First-principles data

Crystal	Symmetry	System	Method	Remark	Result
hafnium rhodium silver silicide (HfRh4Ag2Si)	No. 123	-	r2SCAN	-	volume 15.0 Å³ per atom
cesium hafnium zirconium oxide (Cs2Hf4Zr2O13)	No. 12	temperature: 300	Boltzmann equation in PET-MAD, on a structure that the potential relaxed and DFT didn't	-	mean lattice thermal conductivity at 300 K by the Boltzmann equation in a learned potential 3.70 W/(m K); mean width of the phonons, as a share of their frequency, at 300 K by the Boltzmann equation in a learned potential 1.75 %; share of the lattice thermal conductivity that is tunnelling between modes at 300 K by the Boltzmann equation in a learned potential 8.29 %
CuRuO4	I41/a	-	r2SCAN+U+rVV10	-	interband ε2 (0.5 eV) 12; interband ε2 (0.75 eV) 4.6; interband ε2 (1 eV) 6.8; interband ε2 (1.25 eV) 7.5; interband ε2 (1.5 eV) 7.3; interband ε2 (2 eV) 11
strontium aluminum antimonide (Sr5Al5Sb)	No. 187	-	r2SCAN	metallic, and in good metals electrons carry most of the heat	bulk over shear modulus 1.58; longitudinal sound speed 4.37 km/s; transverse sound speed 2.56 km/s; mean sound speed 2.84 km/s; Debye temperature 275 K; minimum lattice thermal conductivity 0.56 W/(m K)
PdGeSeS2	No. 12	Pd antisite on the Ge site (Pd(Ge))	r2SCAN+rVV10 with HSE06 band edges	-	zero phonon line (electron capture at charge 0) 1.04 eV; relaxation energy (electron capture at charge 0) 0.20 eV; mean phonon energy (electron capture at charge 0) 27 meV; lower bound on the Huang Rhys factor (electron capture at charge 0) 7.7; classical barrier to nonradiative capture (electron capture at charge 0) 0.85 eV; emission peak if radiative (electron capture at charge 0) 0.83 eV
calcium europium iodide (Ca2EuI6)	No. 12	-	r2SCAN+rVV10	-	energy of formation -1.84 eV per atom
indium neptunium chloride (In2NpCl6)	No. 136	-	r2SCAN+rVV10	-	energy of formation -1.64 eV per atom
Y2C3N6	No. 12	(001) biaxial strain, ε∥ = -4.5%, ε⊥ = 0	r2SCAN	without LO-TO splitting	top optical phonon 2164 cm⁻¹